Calculations on a-Te-Ge-Sb-Se (14 at.% Ge, 9 at.% Sb and 6 at.% Se, balance Te) with r2SCAN+rVV10 (remark: a learned potential made the glass) yield a mass density (ρ) of 5.495 g/cm3, an E of 19.081 GPa, a mean coordination number of 2.497, an average distance between bonded atoms of 2.740 Å and an E_form of 0.044 eV per atom.
With r2SCAN meta-GGA, we obtain for CuAgSi2N2O2 (Pm) a calculated density of 4.570 g/cm3, an average nearest-neighbor distance of 1.747 Å, an a of 5.277 Å, a b of 2.921 Å, a unit cell dimension c of 6.794 Å and an interaxial angle β in the conventional cell of 93.84 deg.
Calculations on CsHS4 (P1) with r2SCAN+rVV10 yield a calculated density of 2.82 g/cm3, a formation energy ΔEcp relative to the most competing phases of 33 meV atom⁻¹ and a cohesive energy (E_coh) of 3.04 eV per atom.
Calculations on Cu3Co9O16 (C222) with r2SCAN+U yield a calculated density of 6.23 g/cm3 and a formation energy ΔEcp relative to the most competing phases of 5 meV atom⁻¹.
With r2SCAN+rVV10, we obtain for amorphous Al65Si35 oxynitride with 18% N (remark: a learned potential made the glass) a mass density (ρ) of 2.98 g/cm3.
With r2SCAN meta-GGA, we obtain for TaNbO4 (C2/m) a calculated density of 6.90 g/cm3, a formation energy ΔEcp relative to the most competing phases of 58 meV atom⁻¹ and a cohesive energy (E_coh) of 7.11 eV per atom.
Calculations on Y3SiC (Pm-3m) with DFT (PBEsol) yield a calculated density of 4.763 g/cm3, an average nearest-neighbor distance of 2.570 Å, an a of 4.747 Å and an average Y-site bond length (2 nearest neighbors) of 2.374 Å.
With r2SCAN+rVV10, we obtain for TlTeSe2 (P-1) a calculated density of 6.66 g/cm3, a formation energy ΔEcp relative to the most competing phases of 41 meV atom⁻¹, a cohesive energy (E_coh) of 2.71 eV per atom and an electronic DOS g(EF) of 0.15 per eV per atom.